compound	symmetry	theory	absorption cross section per unit volume of a small sphere in water from 400 to 700 nm [μm²/μm³]	absorption cross section per unit volume of a small sphere in water from 700 to 1350 nm [μm²/μm³]
Sc3Hg4Cd	R-3m	r2SCAN	17	5.6
Mg₁₄YCa	P-6m2, hexagonal	r2SCAN	14	1.9
Sr2Pd2Bi3	Cmcm	r2SCAN+rVV10	21	6.9
Ta3NbV8	P3m1	r2SCAN	9.3	3.0